Simulation summary

compound; symmetry; system; functional; remark; result
α-quartz O2Si; -; Zr-for-Si substitution adjacent to a Zr-for-Si substitution; HSE06; -; "binding energy (Fermi energy at the valence band edge, isolated defects minus complex) 0.48 eV; binding energy (Fermi energy at mid-gap, isolated defects minus complex) -0.24 eV; binding energy (Fermi energy at the conduction band edge, isolated defects minus complex) 0.02 eV; binding energy (neutral pair from neutral constituents, isolated defects minus complex) -0.24 eV"
beta-Ga2O3; C2/m; C on O's site next to Mg on Ga's site; PBE0; the host may rearrange around C_O–Mg_Ga(+3); binding energy (C_O⁴⁺ + Mg_Ga⁻ -> (C_O–Mg_Ga)³⁺, isolated defects minus complex) 1.04 eV
baddeleyite (O2Zr); -; Mg-for-Zr substitution adjacent to a Sr-for-Zr substitution; HSE06; "the host may rearrange around Mg_Zr–Sr_Zr(0); the host may rearrange around Sr_Zr(0)"; binding energy (neutral pair from neutral constituents, isolated defects minus complex) 0.92 eV
C; Fd-3m; B on C's site next to S on C's site; r²SCAN; -; "binding energy (B_C⁻ + S_C²⁺ -> (B_C–S_C)⁺, isolated defects minus complex) 2.96 eV; binding energy (B_C⁻ + S_C⁺ -> (B_C–S_C)⁰, isolated defects minus complex) 1.66 eV; binding energy (B_C⁻ + S_C⁰ -> (B_C–S_C)⁻, isolated defects minus complex) 0.68 eV"
GaInO4Zn; P2/m; Li-for-Zn substitution adjacent to a Sn-for-In substitution, an ordered alloy; HSE06; -; "binding energy (Fermi energy at the valence band edge, isolated defects minus complex) -0.14 eV; binding energy (Fermi energy at mid-gap, isolated defects minus complex) 0.35 eV; binding energy (Fermi energy at the conduction band edge, isolated defects minus complex) 0.35 eV; binding energy (neutral pair from neutral constituents, isolated defects minus complex) 2.74 eV"
monoclinic HfO2; -; La-for-Hf substitution adjacent to a Sn-for-Hf substitution; PBE0; "the host may rearrange around La_Hf–Sn_Hf(+1); the host may rearrange around La_Hf(+1)"; binding energy (La_Hf⁺ + Sn_Hf⁰ -> (La_Hf–Sn_Hf)⁺, isolated defects minus complex) 0.41 eV
4H-CSi; P6_3mc; Cl-for-C substitution adjacent to a Ti-for-Si substitution; HSE06; -; "binding energy (Fermi energy at the valence band edge, isolated defects minus complex) 1.16 eV; binding energy (Fermi energy at mid-gap, isolated defects minus complex) 1.16 eV; binding energy (Fermi energy at the conduction band edge, isolated defects minus complex) 0.92 eV; binding energy (neutral pair from neutral constituents, isolated defects minus complex) 1.21 eV"
zinc blende InP; -; O-for-P substitution adjacent to an In vacancy; HSE06; "O_P–v_In(+2) can rearrange into a lower defect; O_P–v_In can rearrange into a lower defect; the host may rearrange around O_P–v_In(+2); v_In(0) can rearrange into a lower defect; the host may rearrange around v_In(0); v_In can rearrange into a lower defect"; binding energy (Fermi energy at the valence band edge, isolated defects minus complex) 1.30 eV